DFT results

| compound | space group | case | theory | remark | result |
|---|---|---|---|---|---|
| tetragonal Hf-Mn-Ni compound HfMn2Ni9 | P4/mmm, no. 123 | uniaxial strain ε = +0.75% along [100] | r2SCAN+rVV10 | - | average DOS within approximately ±0.4 eV of the Fermi level 0.594 states/eV per atom; spin polarization ratio near the Fermi energy -26.15 %; maximum local spin moment 3.701 Bohr magnetons |
| cubic niobium(IV) sulfide | Pa-3, no. 205 | - | PET-OMAD-S (machine-learned potential) | doubtful: it includes the strain energy of another functional's geometry | relative energy vs. the R3m polymorph 417.9 meV per atom |
| orthorhombic Mg4STeSe2 | Amm2, no. 38 | - | HISS | - | average electron effective mass 0.24 m0 |
| trigonal Ba2NiF6 (barium nickel fluoride) | P-3m1, no. 164 | - | r2SCAN+SOC | - | magnetic moment 0.22 μB per atom |
| Cs2NaSmI6 | Fm-3m | - | r2SCAN+rVV10 | 4f levels left out | calculated electronic band gap 3.49 eV |
| orthorhombic Hf-Zn-Ga compound Hf3Zn4Ga4 | Immm, no. 71 | - | r2SCAN | - | magnetic moment 0.00 μB per atom |
| rhombohedral Mn2GaCr3S8 (manganese gallium chromium sulfide) | R-3m, no. 166 | for T = 300 K | r2SCAN | - | a-axis lattice thermal conductivity 11 W m-1 K-1; κ_L along b 11 W m-1 K-1; κ_ph ∥ c 11 W m-1 K-1 |
| NaMgF3(001)/rhombohedral LaAlO3(10-14) | - | - | r2SCAN+rVV10 with HSE06 band edges | - | valence-band edge of NaMgF3 above that of LaAlO3 -3.10 eV; conduction-band edge of NaMgF3 above that of LaAlO3 1.27 eV |